We ran r²SCAN+rVV10 on CH$_6$Cl$_5$Hg$_2$N$_3$ (C222$_1$) and found that its conventional cell volume is 1072 Å³ and its number of atoms in the cell is 68. We ran PBEsol+SOC on Fr$_2$TlScCl$_6$ (Fm-3m) and found that its unit cell volume is 1313 Å³, its number of formula units Z is 4 and its volume per atom is 32.83 Å³. We ran HSE06 on thallium tellurite (P3) and found that its cell volume (6 atoms) is 149.7 Å³. We ran r²SCAN+U on dicalcium ferrite (P-3m1) and found that its cell volume V (Z = 1) is 114.8 Å³. We ran PBE on ordered In$_{0.2}$Ga$_{0.8}$P (R3m) and found that its cell volume V (hexagonal axes, 30 atoms) is 658.5 Å³ and its volume per atom is 21.95 Å³. We ran r²SCANh on BaAlGeH (P3m1) and found that its unit cell volume (Z = 1) is 85.72 Å³ and its volume per atom is 21.43 Å³. We ran EAM (force field) on Ag (Im-3m) and found that its volume of the unit cell is 34.39 Å³ and its number of atoms in the cell is 2. When Ba2Sr2Ag2PbBi2Te6 (R-3m) is calculated with r²SCAN+rVV10, the unit cell volume (hexagonal axes) is 1636 Å³, the number of atoms in the cell is 45 and the volume per atom is 36.35 Å³. When Cd6SnO8 (Fm-3m) is calculated with r²SCAN, the conventional cell volume (Z = 4) is 822.6 Å³. We ran PBE on Ag$_3$AuIn$_4$N$_4$I$_4$ (C2) and found that its volume of the conventional unit cell (32 atoms) is 804.7 Å³. We ran HSE06 on Ti$_2$N$_2$Se (P-3m1) and found that its unit cell volume is 63.17 Å³, its number of atoms in the cell is 5 and its volume per atom is 12.63 Å³. We ran PBE+U on Lu$_2$CoO$_4$ (Pnma) and found that its cell volume V (Z = 4) is 388.6 Å³. We ran r²SCAN+SOC on Ag7Cd (Fmmm) and found that its volume of the conventional unit cell is 562.2 Å³, its number of atoms in the cell is 32 and its volume per atom is 17.57 Å³. We ran r²SCAN on Ra$_7$Ba$_{25}$O$_{32}$ (Pm-3m) and found that its volume of the conventional unit cell (64 atoms) is 1396 Å³ and its volume per atom is 21.81 Å³. When SnGeAs2 (I-42d) is calculated with WC, the volume of the conventional unit cell is 398.7 Å³, the number of formula units Z is 4 and the volume per atom is 24.92 Å³. We ran r²SCAN+rVV10 on Tl$_3$Y$_2$PuTe$_6$ (C2/m) and found that its unit cell volume is 829.7 Å³, its number of formula units Z is 2 and its volume per atom is 34.57 Å³.